When AlIn5P4Sb2 (P3m1) (-0.75% uniaxial strain parallel to [1-100]) is calculated with r2SCAN meta-GGA, the a is 4.252 angstrom, the unit-cell parameter c is 21.11 angstrom, the mass density is 4.840 g/cm3, the mean NN distance is 2.568 angstrom, the shortest Al–neighbor distance in the first coordination shell is 2.363 angstrom and the longest center-to-vertex distance in the Al coordination polyhedron is 2.547 angstrom.
We ran HSE06 + SOC on electrons in vanadyl phosphate (P4/n) and found that its maximum S²σ/τ at 300 K is 13 ×10¹⁰ W/(m K² s), its maximum S²σ/τ at 600 K is 22 ×10¹⁰ W/(m K² s) and its maximum S²σ/τ at 900 K is 22 ×10¹⁰ W/(m K² s).